When La3Y2Mg [P4/mmm] is calculated with DFT-r2SCAN, the DOS at E_F is 0.83 per eV per atom.
We ran DFT-r2SCAN on LaPd2Sn [P63/mmc] and found that its DOS at E_F is 0.60 per eV per atom.
When Bi4As3Te [Pm] is calculated with r2SCAN+rVV10, the DOS at E_F is 0.39 per eV per atom.
When La2Au4GaAl3 [P-4m2] is calculated with DFT-r2SCAN, the DOS at E_F is 0.52 per eV per atom.